Simulation summary

Crystal	Space group	Functional	Tuned share of exact exchange at short range [%]	Spread of the Wannier function that it's tuned on [Å²]
PaCu2RbS4	Ama2	an optimally tuned hybrid (PBE-based)	28.6	2.22